First-principles data

## magnesium ferrite in No. 220
r2SCAN results
energy lowering from the most stable collinear to a non-collinear spin structure: 29.9 meV per magnetic atom
energy gain of noncollinear order at fixed geometry: 36.4 meV per magnetic atom
E(lowest coplanar or collinear) − E(noncoplanar): 1.0 meV per magnetic atom
energy lowering from the trial's own spin structure to the most stable one found, whether collinear or non-collinear: 31.8 meV per magnetic atom
angle between the closest noncollinear magnetic moments: 120 degrees
net magnetic moment per magnetic atom with unconstrained spin directions: 0.00 μ_B

## Pd2PTe2 in P63/mmc
r²SCAN+rVV10 results
layer exfoliation energy: 29.7 meV/Å^2
E_exf per atom: 77 meV atom⁻¹
rigid-layer exfoliation energy: 37.8 meV/Å^2
density of states D(E_F) of the free-standing layer: 0.54 per eV per atom
work function of the layer: 4.62 eV

## InCuHgSiS₄ in No. 82, lattice parameters set to AgCuHgSiS₄ values
HSE06 results
remark: doubtful
computed lowest direct bandgap: 0.994 eV

## scandium orthoniobate in No. 12, +0.8% biaxial strain parallel to (001)
MACE-MPA-0 (machine-learned potential) results
remark: without LO-TO splitting
highest optical phonon frequency at Γ: 837 1/cm

## Fr2AgScBr2Cl4 in I4/mmm
r2SCAN results
V/N: 30.9 Å³ per atom

## LaZr₃Al₈ in No. 156
r²SCAN+D3(BJ) results
computed bandgap energy: 0.00 eV

## NiV₁₁O₁₈ in No. 1
HSE06 results
computed bandgap energy: 1.84 eV

## Li₂USe₃ in No. 12
r2SCAN results
mean atoms-in-molecules (AIM) basin volume for Li: 4.1 Å^3
mean atoms-in-molecules (AIM) basin volume for U: 20.4 Å^3
mean atoms-in-molecules (AIM) basin volume for Se: 36.4 Å^3